1. Al5AsSb4 in R3m: PET-OMAD-S (machine-learned potential) volume of the conventional unit cell (hexagonal axes) 835.1 Å³, number of formula units Z 3
2. HgCl in I4/mmm: LDA cell volume 200.4 Å³, number of atoms in the cell 8
3. Ga6PAs5 in Cm, no. 8: r²SCAN unit cell volume (24 atoms) 535.0 Å³, volume per atom 22.29 Å³
4. Dy3CdO2(BH4)2Br4F in P3: r2SCAN+rVV10 unit cell volume (21 atoms) 305.3 Å³
5. cubic strontium stannate: PBE unit-cell volume (Z = 1) 69.53 Å³
6. Co2RhIr9 in P4/mmm: r²SCAN cell volume (Z = 1) 164.6 Å³
7. titanium aluminide (TiAl) in P-6m2, no. 187: MACE-MPA-0 (machine-learned potential) volume of the unit cell 32.95 Å³, number of formula units Z 1, volume per atom 16.47 Å³
8. TaAlN2 in P3m1, no. 156: PBEsol unit cell volume 47.11 Å³, number of formula units Z 1, volume per atom 11.78 Å³
9. MoPAs in Cm, no. 8: r²SCAN unit cell volume 189.8 Å³, number of atoms in the cell 12
10. gallium(I) selenide (Ga2Se) in R-3, no. 148: r2SCAN+rVV10 unit cell volume (hexagonal axes, 216 atoms) 5003 Å³, volume per atom 23.16 Å³
11. Ba2OsBiO6 in R-3, no. 148: r²SCAN (remark: not the ground state) cell volume V (hexagonal axes, 30 atoms) 461.6 Å³
12. InMoIr2 in P4/mmm, no. 123: r²SCAN unit cell volume (Z = 1) 63.01 Å³
13. GdPtZn in Pnma, no. 62: PBE+U unit cell volume (12 atoms) 243.5 Å³
14. Ca2CoO3 in C2/m, no. 12: rigid-ion Morse (force field) (remark: not the ground state) unit cell volume 148.4 Å³, number of atoms in the cell 12
15. TlSr2FeO5 in Cmc21, no. 36: r2SCAN+U volume of the conventional unit cell (36 atoms) 511.9 Å³, volume per atom 14.22 Å³
16. Mn2FeO6 in P1, no. 1: r2SCAN+U cell volume 168.7 Å³, number of formula units Z 2
17. CsRbTlInTe2 in Pm: r²SCAN conventional cell volume 524.8 Å³, number of atoms in the cell 12
18. BaAgAlH6 in F-43m, no. 216: PET-MAD-S 1.6 (machine-learned potential) volume of the unit cell 469.4 Å³, number of formula units Z 4, volume per atom 13.04 Å³
19. molybdenum trioxide (MoO3) in Pm-3m, no. 221: r²SCAN unit cell volume 54.44 Å³, number of formula units Z 1
20. bcc germanium: MS2 cell volume V 35.98 Å³, number of atoms in the cell 2
21. TaNbCN in P3m1, no. 156: PET-MAD-S 1.6 (machine-learned potential) unit cell volume (Z = 1) 43.60 Å³
22. Ti3C2Ge MAX phase: r2SCAN+SOC unit cell volume 147.3 Å³, number of formula units Z 2
23. hexagonal diamond silicon in P63/mmc, no. 194: EDIP (force field) conventional cell volume 80.07 Å³, number of atoms in the cell 4, volume per atom 20.02 Å³
24. wurtzite BeO in P63mc: HSE06 cell volume V 27.36 Å³, number of formula units Z 2, volume per atom 6.840 Å³
25. IrNTe in P21/c, no. 14: PBEsol unit-cell volume 183.5 Å³, number of formula units Z 4
26. NaRuIrP2 in I-4m2, no. 119: r²SCAN unit-cell volume (Z = 2) 156.9 Å³
27. Pt2CuAl in Pmmm, no. 47: r²SCAN conventional cell volume 55.00 Å³, number of formula units Z 1
28. α-manganese orthosilicate: r²SCAN cell volume V (28 atoms) 322.3 Å³, volume per atom 11.51 Å³
29. NaMo3Si6N12 in P-62m, no. 189: r2SCAN+rVV10 cell volume V (22 atoms) 243.5 Å³
30. Ta5Pd in Cmmm: MACE-MPA-0 (machine-learned potential) unit cell volume 212.9 Å³, number of atoms in the cell 12
31. arsenic pentachloride (AsCl5) in C2/m, no. 12: r2SCAN+D3(BJ) unit cell volume 941.4 Å³, number of atoms in the cell 36, volume per atom 26.15 Å³
32. La2Ni3Pd2Au2 in Fmm2, no. 42: HSE12s conventional cell volume 636.4 Å³, number of formula units Z 4